{"formula": "Zr₄Fe", "sg": "I4/m, No. 87", "xc": "r²SCAN", "remark": "metallic, and in good metals electrons carry most of the heat", "bulk over shear modulus": 3.02, "longitudinal sound speed [km/s]": 4.50, "transverse sound speed [km/s]": 2.16, "mean sound speed [km/s]": 2.42, "Debye temperature [K]": 264, "minimum lattice thermal conductivity [W/(m K)]": 0.65}
{"formula": "ScMg2Au3", "sg": "P4/mmm", "xc": "r²SCAN", "remark": "metallic, and in good metals electrons carry most of the heat", "bulk over shear modulus": 2.56, "longitudinal sound speed [km/s]": 3.72, "transverse sound speed [km/s]": 1.88, "mean sound speed [km/s]": 2.11, "Debye temperature [K]": 239, "minimum lattice thermal conductivity [W/(m K)]": 0.60}
{"formula": "MgSi", "sg": "P2₁/m, No. 11", "xc": "r²SCAN", "remark": "metallic, and in good metals electrons carry most of the heat", "bulk over shear modulus": 1.80, "longitudinal sound speed [km/s]": 7.03, "transverse sound speed [km/s]": 3.97, "mean sound speed [km/s]": 4.42, "Debye temperature [K]": 493, "minimum lattice thermal conductivity [W/(m K)]": 1.2}
{"formula": "Cu₂ZnSiSe₃S", "sg": "Cm, No. 8", "xc": "r²SCAN", "bulk over shear modulus": 2.29, "longitudinal sound speed [km/s]": 4.88, "transverse sound speed [km/s]": 2.57, "mean sound speed [km/s]": 2.87, "Debye temperature [K]": 313, "minimum lattice thermal conductivity [W/(m K)]": 0.75}
{"formula": "Hf₄Rh₃Cu", "sg": "I4/mmm, No. 139", "xc": "r²SCAN", "remark": "metallic, and in good metals electrons carry most of the heat", "bulk over shear modulus": 3.68, "longitudinal sound speed [km/s]": 4.07, "transverse sound speed [km/s]": 1.82, "mean sound speed [km/s]": 2.05, "Debye temperature [K]": 237, "minimum lattice thermal conductivity [W/(m K)]": 0.64}
{"formula": "europium chlorapatite (Eu₅(PO₄)₃Cl)", "xc": "r²SCAN", "bulk over shear modulus": 1.90, "longitudinal sound speed [km/s]": 4.73, "transverse sound speed [km/s]": 2.63, "mean sound speed [km/s]": 2.93, "Debye temperature [K]": 358, "minimum lattice thermal conductivity [W/(m K)]": 0.94}
{"formula": "Y5Fe2Te2", "sg": "Cmcm", "xc": "r2SCAN+rVV10", "remark": "metallic, and in good metals electrons carry most of the heat", "bulk over shear modulus": 1.67, "longitudinal sound speed [km/s]": 4.36, "transverse sound speed [km/s]": 2.52, "mean sound speed [km/s]": 2.79, "Debye temperature [K]": 283, "minimum lattice thermal conductivity [W/(m K)]": 0.61}
{"formula": "YAg₈Zn₄", "sg": "I4/mmm, No. 139", "xc": "r²SCAN", "remark": "metallic, and in good metals electrons carry most of the heat", "bulk over shear modulus": 3.54, "longitudinal sound speed [km/s]": 3.91, "transverse sound speed [km/s]": 1.77, "mean sound speed [km/s]": 1.99, "Debye temperature [K]": 230, "minimum lattice thermal conductivity [W/(m K)]": 0.62}
{"formula": "Sr₄Rh₃Zn", "sg": "Pmm2, No. 25", "xc": "r²SCAN", "remark": "metallic, and in good metals electrons carry most of the heat", "bulk over shear modulus": 2.13, "longitudinal sound speed [km/s]": 3.52, "transverse sound speed [km/s]": 1.89, "mean sound speed [km/s]": 2.11, "Debye temperature [K]": 207, "minimum lattice thermal conductivity [W/(m K)]": 0.44}
{"formula": "CuSO₄ (copper sulfate)", "sg": "C2/c, No. 15", "xc": "r²SCAN", "bulk over shear modulus": 1.47, "longitudinal sound speed [km/s]": 4.03, "transverse sound speed [km/s]": 2.41, "mean sound speed [km/s]": 2.67, "Debye temperature [K]": 340, "minimum lattice thermal conductivity [W/(m K)]": 0.90}
{"formula": "Tb3CuGeSe7", "sg": "P63", "xc": "r²SCAN", "bulk over shear modulus": 2.09, "longitudinal sound speed [km/s]": 3.69, "transverse sound speed [km/s]": 2.00, "mean sound speed [km/s]": 2.23, "Debye temperature [K]": 232, "minimum lattice thermal conductivity [W/(m K)]": 0.52}
{"formula": "VAsO4", "sg": "P21/c", "xc": "r²SCAN", "bulk over shear modulus": 2.46, "longitudinal sound speed [km/s]": 5.66, "transverse sound speed [km/s]": 2.91, "mean sound speed [km/s]": 3.25, "Debye temperature [K]": 428, "minimum lattice thermal conductivity [W/(m K)]": 1.2}